formula & symmetry & method & remark & optical absorption edge at 1 μm⁻¹ (direct transitions only) [eV] & computed excess of the optical onset over the energy gap [eV] & optical absorption edge at 10 μm⁻¹ (direct transitions only) [eV] & direct absorption coefficient at 589 nm [per μm] & ideal solar cell efficiency η (thickness L = 0.5 μm, direct absorption) [%] \\
\hline
YLaO3 & Imma, orthorhombic & r2SCAN shifted to the HSE06 gap & - & 5.68 & 0.47 & 5.97 & 0.00 & 0.0 \\
ZrVO4 & Cmmm & r2SCAN+U shifted to the HSE06 gap & - & 3.72 & 1.16 & 4.11 & 0.00 & 2.6 \\
LaCuOS & P4/nmm & r2SCAN shifted to the HSE06 gap & - & 3.01 & 0.12 & 3.57 & 0.00 & 4.5 \\
TaCs5O4Cl2 & Amm2, orthorhombic & r2SCAN+rVV10 shifted to the HSE06 gap & - & 6.01 & 0.67 & 6.71 & 0.00 & 0.0 \\
KCO2N5 & P21/c, monoclinic & r2SCAN shifted to the HSE06 gap & - & 4.24 & 0.04 & 4.35 & 0.00 & 0.0 \\
RbInThCl6 & P-31c & r2SCAN+rVV10 shifted to the HSE06 gap & - & 4.23 & 0.04 & 4.64 & 0.00 & 0.0 \\
Bi6ZnO16S2 & C2, monoclinic & r2SCAN shifted to the HSE06 gap+SOC & - & 4.04 & 0.18 & 4.60 & 0.00 & 0.0 \\
MgBrCl & P21/m & r2SCAN+rVV10 shifted to the HSE06 gap & - & 6.04 & 0.08 & 7.08 & 0.00 & 0.0 \\
C12H14BrNO2 & P21, monoclinic & r2SCAN+rVV10 shifted to the HSE06 gap & - & 4.09 & 0.12 & 4.64 & 0.00 & 0.0 \\
NdCaRbCl6 & P-31c, trigonal & r2SCAN+rVV10 shifted to the HSE06 gap & 4f levels left out & 6.63 & 0.03 & 6.71 & 0.00 & 0.0 \\
TiAl10Ba3O20 & C2/m, monoclinic & r2SCAN shifted to the HSE06 gap & - & 5.27 & 0.16 & 5.70 & 0.00 & 0.0 \\
SnGa2Ba3O8 & P-3m1, trigonal & r2SCAN shifted to the HSE06 gap & - & 4.09 & 0.15 & 5.15 & 0.00 & 0.0 \\
CaMg2CrN4 & Pmn21 & r2SCAN shifted to the HSE06 gap & - & 3.04 & 0.17 & 3.07 & 0.00 & 3.9 \\
Mg3(BO3)F3 & P63/m & r2SCAN shifted to the HSE06 gap & - & 8.36 & 0.77 & 9.05 & 0.00 & 0.0 \\
MnMgSe2 & Pna21, orthorhombic & r2SCAN+rVV10 shifted to the HSE06 gap & - & 3.59 & 0.06 & 3.90 & 0.00 & 0.9 \\
SbBO3 & Cc, monoclinic & r2SCAN+rVV10 shifted to the HSE06 gap & - & 4.97 & 0.22 & 5.16 & 0.00 & 0.0 \\
V2GdCs3O8 & P-3m1, trigonal & r2SCAN shifted to the HSE06 gap & - & 5.04 & 0.15 & 5.26 & 0.00 & 0.0 \\
ZrTlLiF6 & P-31c, trigonal & r2SCAN shifted to the HSE06 gap & - & 6.85 & 0.15 & 6.87 & 0.00 & 0.0 \\
Zr4Rb5F21 & P21, monoclinic & r2SCAN shifted to the HSE06 gap & - & 8.65 & 0.42 & 9.11 & 0.00 & 0.0 \\
C2H12N6O8S2Zn & I-42d & r2SCAN+rVV10 shifted to the HSE06 gap & - & 7.24 & 0.70 & 7.47 & 0.00 & 0.0 \\
SrBrCl & P21/m & r2SCAN+rVV10 shifted to the HSE06 gap & - & 6.34 & 0.07 & 6.74 & 0.00 & 0.0 \\
Fr3LaAs2O8 & P-3m1, trigonal & r2SCAN shifted to the HSE06 gap & - & 6.41 & 0.91 & 6.69 & 0.00 & 0.0 \\
BaSrCN2Br2 & Cm, monoclinic & r2SCAN shifted to the HSE06 gap & - & 5.52 & 0.48 & 5.62 & 0.00 & 0.0 \\
HgCaK2Cl6 & R3, rhombohedral & r2SCAN+rVV10 shifted to the HSE06 gap & - & 4.47 & 0.27 & 4.95 & 0.00 & 0.0 \\
C15H15NSe2 & P-1, triclinic & r2SCAN+rVV10 shifted to the HSE06 gap & - & 3.92 & 0.12 & 4.86 & 0.00 & 0.1 \\
C4H8O2 & P-1, triclinic & r2SCAN+rVV10 shifted to the HSE06 gap & - & 7.22 & 0.20 & 8.00 & 0.00 & 0.0 \\
Tc2AgLiO8 & P-3m1, trigonal & r2SCAN shifted to the HSE06 gap & - & 3.65 & 0.09 & 3.75 & 0.00 & 0.8 \\
CsNiFeF6 & Imma & r2SCAN+U shifted to the HSE06 gap & - & 3.76 & 0.35 & 5.86 & 0.00 & 0.5 \\
C15H11Cl2NO2 & P-1, triclinic & r2SCAN+rVV10 shifted to the HSE06 gap & - & 3.40 & 0.22 & 3.48 & 0.00 & 1.5 \\
SrZnCr(PO4)2 & P-1 & r2SCAN+U shifted to the HSE06 gap & - & 3.81 & 0.15 & 6.51 & 0.00 & 0.2 \\
C8H10CuN4O6 & P-1 & r2SCAN+rVV10 shifted to the HSE06 gap & - & 4.29 & 0.96 & 4.88 & 0.00 & 0.4 \\
UMgSrO5 & C2/c, monoclinic & r2SCAN shifted to the HSE06 gap & - & 4.47 & 0.42 & 4.93 & 0.00 & 0.0 \\